First-principles data

CeNbO4 [C2/c]
functional: r2SCAN+U
F$_{vib}$ including zero-point energy at 50 K: 63 meV/atom
F$_{vib}$ including zero-point energy at 100 K: 61 meV/atom
F$_{vib}$ including zero-point energy at 200 K: 51 meV/atom
F$_{vib}$ including zero-point energy at 298 K: 32 meV/atom
F$_{vib}$ including zero-point energy at 600 K: -61 meV/atom
F$_{vib}$ including zero-point energy at 1000 K: -240 meV/atom

Mg$_{14}$NiMnO$_{16}$ [No. 123]
functional: r2SCAN+U
F$_{vib}$ including zero-point energy at 50 K: 72 meV/atom
F$_{vib}$ including zero-point energy at 100 K: 71 meV/atom
F$_{vib}$ including zero-point energy at 200 K: 67 meV/atom
F$_{vib}$ including zero-point energy at 298 K: 55 meV/atom
F$_{vib}$ including zero-point energy at 600 K: -15 meV/atom
F$_{vib}$ including zero-point energy at 1000 K: -163 meV/atom

Ga$_2$Se$_2$S [No. 109]
functional: r2SCAN+rVV10
F$_{vib}$ including zero-point energy at 50 K: 32 meV/atom
F$_{vib}$ including zero-point energy at 100 K: 28 meV/atom
F$_{vib}$ including zero-point energy at 200 K: 7 meV/atom
F$_{vib}$ including zero-point energy at 298 K: -24 meV/atom
F$_{vib}$ including zero-point energy at 600 K: -162 meV/atom
F$_{vib}$ including zero-point energy at 1000 K: -403 meV/atom

GaGeSe [R-3m]
functional: r2SCAN+rVV10
F$_{vib}$ including zero-point energy at 50 K: 31 meV/atom
F$_{vib}$ including zero-point energy at 100 K: 27 meV/atom
F$_{vib}$ including zero-point energy at 200 K: 7 meV/atom
F$_{vib}$ including zero-point energy at 298 K: -24 meV/atom
F$_{vib}$ including zero-point energy at 600 K: -161 meV/atom
F$_{vib}$ including zero-point energy at 1000 K: -402 meV/atom

erbium oxysulfide [No. 164]
functional: r²SCAN
F$_{vib}$ including zero-point energy at 50 K: 52 meV/atom
F$_{vib}$ including zero-point energy at 100 K: 50 meV/atom
F$_{vib}$ including zero-point energy at 200 K: 38 meV/atom
F$_{vib}$ including zero-point energy at 298 K: 17 meV/atom
F$_{vib}$ including zero-point energy at 600 K: -85 meV/atom
F$_{vib}$ including zero-point energy at 1000 K: -278 meV/atom

GeNb$_3$S$_6$ [No. 193]
functional: r²SCAN
F$_{vib}$ including zero-point energy at 50 K: 45 meV/atom
F$_{vib}$ including zero-point energy at 100 K: 43 meV/atom
F$_{vib}$ including zero-point energy at 200 K: 30 meV/atom
F$_{vib}$ including zero-point energy at 298 K: 7 meV/atom
F$_{vib}$ including zero-point energy at 600 K: -101 meV/atom
F$_{vib}$ including zero-point energy at 1000 K: -304 meV/atom

Y$_2$RhSi$_2$ [No. 12]
functional: r²SCAN
F$_{vib}$ including zero-point energy at 50 K: 37 meV/atom
F$_{vib}$ including zero-point energy at 100 K: 34 meV/atom
F$_{vib}$ including zero-point energy at 200 K: 19 meV/atom
F$_{vib}$ including zero-point energy at 298 K: -7 meV/atom
F$_{vib}$ including zero-point energy at 600 K: -128 meV/atom
F$_{vib}$ including zero-point energy at 1000 K: -347 meV/atom

Pr$_2$SnS$_5$ [No. 55]
functional: r²SCAN
F$_{vib}$ including zero-point energy at 50 K: 34 meV/atom
F$_{vib}$ including zero-point energy at 100 K: 31 meV/atom
F$_{vib}$ including zero-point energy at 200 K: 13 meV/atom
F$_{vib}$ including zero-point energy at 298 K: -15 meV/atom
F$_{vib}$ including zero-point energy at 600 K: -144 meV/atom
F$_{vib}$ including zero-point energy at 1000 K: -373 meV/atom

Ba2CrS3 [Pnma]
functional: r2SCAN+rVV10
F$_{vib}$ including zero-point energy at 50 K: 28 meV/atom
F$_{vib}$ including zero-point energy at 100 K: 24 meV/atom
F$_{vib}$ including zero-point energy at 200 K: 2 meV/atom
F$_{vib}$ including zero-point energy at 298 K: -30 meV/atom
F$_{vib}$ including zero-point energy at 600 K: -172 meV/atom
F$_{vib}$ including zero-point energy at 1000 K: -420 meV/atom

TlNi2S2 [I4/mmm]
functional: r²SCAN
F$_{vib}$ including zero-point energy at 50 K: 28 meV/atom
F$_{vib}$ including zero-point energy at 100 K: 22 meV/atom
F$_{vib}$ including zero-point energy at 200 K: -3 meV/atom
F$_{vib}$ including zero-point energy at 298 K: -38 meV/atom
F$_{vib}$ including zero-point energy at 600 K: -189 meV/atom
F$_{vib}$ including zero-point energy at 1000 K: -449 meV/atom

Sc$_2$V$_3$O$_8$ [No. 2]
functional: r2SCAN+U
F$_{vib}$ including zero-point energy at 50 K: 72 meV/atom
F$_{vib}$ including zero-point energy at 100 K: 71 meV/atom
F$_{vib}$ including zero-point energy at 200 K: 65 meV/atom
F$_{vib}$ including zero-point energy at 298 K: 52 meV/atom
F$_{vib}$ including zero-point energy at 600 K: -22 meV/atom
F$_{vib}$ including zero-point energy at 1000 K: -175 meV/atom

BaCaAg$_2$P$_2$ [No. 164]
functional: r²SCAN
F$_{vib}$ including zero-point energy at 50 K: 26 meV/atom
F$_{vib}$ including zero-point energy at 100 K: 20 meV/atom
F$_{vib}$ including zero-point energy at 200 K: -3 meV/atom
F$_{vib}$ including zero-point energy at 298 K: -37 meV/atom
F$_{vib}$ including zero-point energy at 600 K: -187 meV/atom
F$_{vib}$ including zero-point energy at 1000 K: -444 meV/atom

chromium(II) phosphate [No. 14]
functional: r2SCAN+U
F$_{vib}$ including zero-point energy at 50 K: 87 meV/atom
F$_{vib}$ including zero-point energy at 100 K: 86 meV/atom
F$_{vib}$ including zero-point energy at 200 K: 79 meV/atom
F$_{vib}$ including zero-point energy at 298 K: 65 meV/atom
F$_{vib}$ including zero-point energy at 600 K: -10 meV/atom
F$_{vib}$ including zero-point energy at 1000 K: -160 meV/atom

CdZnS$_2$ [No. 33]
functional: r²SCAN
F$_{vib}$ including zero-point energy at 50 K: 35 meV/atom
F$_{vib}$ including zero-point energy at 100 K: 31 meV/atom
F$_{vib}$ including zero-point energy at 200 K: 12 meV/atom
F$_{vib}$ including zero-point energy at 298 K: -17 meV/atom
F$_{vib}$ including zero-point energy at 600 K: -149 meV/atom
F$_{vib}$ including zero-point energy at 1000 K: -382 meV/atom

Mg$_3$ZnV$_8$O$_{16}$ [No. 5]
functional: r2SCAN+U
F$_{vib}$ including zero-point energy at 50 K: 73 meV/atom
F$_{vib}$ including zero-point energy at 100 K: 72 meV/atom
F$_{vib}$ including zero-point energy at 200 K: 67 meV/atom
F$_{vib}$ including zero-point energy at 298 K: 54 meV/atom
F$_{vib}$ including zero-point energy at 600 K: -18 meV/atom
F$_{vib}$ including zero-point energy at 1000 K: -170 meV/atom

SrPdSn3 [I4mm]
functional: r²SCAN
F$_{vib}$ including zero-point energy at 50 K: 18 meV/atom
F$_{vib}$ including zero-point energy at 100 K: 11 meV/atom
F$_{vib}$ including zero-point energy at 200 K: -19 meV/atom
F$_{vib}$ including zero-point energy at 298 K: -60 meV/atom
F$_{vib}$ including zero-point energy at 600 K: -230 meV/atom
F$_{vib}$ including zero-point energy at 1000 K: -516 meV/atom

C$_2$H$_7$NS [No. 9]
functional: r2SCAN+rVV10
F$_{vib}$ including zero-point energy at 50 K: 240 meV/atom
F$_{vib}$ including zero-point energy at 100 K: 239 meV/atom
F$_{vib}$ including zero-point energy at 200 K: 233 meV/atom
F$_{vib}$ including zero-point energy at 298 K: 224 meV/atom
F$_{vib}$ including zero-point energy at 600 K: 179 meV/atom
F$_{vib}$ including zero-point energy at 1000 K: 87 meV/atom

BaSnSi2O6 [Cmcm]
functional: r²SCAN
F$_{vib}$ including zero-point energy at 50 K: 79 meV/atom
F$_{vib}$ including zero-point energy at 100 K: 77 meV/atom
F$_{vib}$ including zero-point energy at 200 K: 67 meV/atom
F$_{vib}$ including zero-point energy at 298 K: 50 meV/atom
F$_{vib}$ including zero-point energy at 600 K: -36 meV/atom
F$_{vib}$ including zero-point energy at 1000 K: -203 meV/atom

SrMgNiF6 [P-31c]
functional: r2SCAN+U
F$_{vib}$ including zero-point energy at 50 K: 50 meV/atom
F$_{vib}$ including zero-point energy at 100 K: 48 meV/atom
F$_{vib}$ including zero-point energy at 200 K: 36 meV/atom
F$_{vib}$ including zero-point energy at 298 K: 16 meV/atom
F$_{vib}$ including zero-point energy at 600 K: -87 meV/atom
F$_{vib}$ including zero-point energy at 1000 K: -280 meV/atom

tetragonal cesium azide
functional: r²SCAN
F$_{vib}$ including zero-point energy at 50 K: 84 meV/atom
F$_{vib}$ including zero-point energy at 100 K: 78 meV/atom
F$_{vib}$ including zero-point energy at 200 K: 56 meV/atom
F$_{vib}$ including zero-point energy at 298 K: 26 meV/atom
F$_{vib}$ including zero-point energy at 600 K: -101 meV/atom
F$_{vib}$ including zero-point energy at 1000 K: -321 meV/atom

Cu$_2$WO$_4$ [No. 2]
functional: r²SCAN
F$_{vib}$ including zero-point energy at 50 K: 62 meV/atom
F$_{vib}$ including zero-point energy at 100 K: 59 meV/atom
F$_{vib}$ including zero-point energy at 200 K: 46 meV/atom
F$_{vib}$ including zero-point energy at 298 K: 24 meV/atom
F$_{vib}$ including zero-point energy at 600 K: -79 meV/atom
F$_{vib}$ including zero-point energy at 1000 K: -270 meV/atom

Ag$_3$CrF$_6$ [No. 167]
functional: r2SCAN+U
F$_{vib}$ including zero-point energy at 50 K: 39 meV/atom
F$_{vib}$ including zero-point energy at 100 K: 34 meV/atom
F$_{vib}$ including zero-point energy at 200 K: 13 meV/atom
F$_{vib}$ including zero-point energy at 298 K: -17 meV/atom
F$_{vib}$ including zero-point energy at 600 K: -150 meV/atom
F$_{vib}$ including zero-point energy at 1000 K: -384 meV/atom

Na$_5$Dy$_4$Si$_4$O$_{16}$F [No. 82]
functional: r²SCAN
F$_{vib}$ including zero-point energy at 50 K: 72 meV/atom
F$_{vib}$ including zero-point energy at 100 K: 70 meV/atom
F$_{vib}$ including zero-point energy at 200 K: 61 meV/atom
F$_{vib}$ including zero-point energy at 298 K: 43 meV/atom
F$_{vib}$ including zero-point energy at 600 K: -44 meV/atom
F$_{vib}$ including zero-point energy at 1000 K: -214 meV/atom

potassium tetrachloroplatinate [No. 123]
functional: r2SCAN+rVV10
F$_{vib}$ including zero-point energy at 50 K: 28 meV/atom
F$_{vib}$ including zero-point energy at 100 K: 22 meV/atom
F$_{vib}$ including zero-point energy at 200 K: -1 meV/atom
F$_{vib}$ including zero-point energy at 298 K: -35 meV/atom
F$_{vib}$ including zero-point energy at 600 K: -182 meV/atom
F$_{vib}$ including zero-point energy at 1000 K: -437 meV/atom